First-principles data

crystal  space group  functional  result
Ca2Sc2O5  C2/m, monoclinic  r2SCAN  cell volume V 1930 Å³; number of atoms in the cell 144; volume per atom 13.40 Å³
TlNiPO4  C2/c, monoclinic  PBE+U  cell volume V (56 atoms) 850.6 Å³
C22H18Cl2N2Pd  P-1, triclinic  SevenNet-l3i5+D3(BJ) (machine-learned potential)  cell volume V (Z = 1) 434.6 Å³; volume per atom 9.657 Å³
SrMnTeO6  P312  SevenNet-0 (machine-learned potential)  cell volume V 126.3 Å³; number of atoms in the cell 9
WHfTiO6  P312, trigonal  HISS  cell volume V 100.2 Å³; number of formula units Z 1
Y3HfAl8  P3m1, trigonal  r2SCAN  cell volume V (12 atoms) 232.7 Å³
Ru8Si3Ge  Pm, monoclinic  PBEsol  cell volume V 156.6 Å³; number of atoms in the cell 12; volume per atom 13.05 Å³
B20 PtAl  -  r2SCAN  cell volume V (Z = 4) 116.1 Å³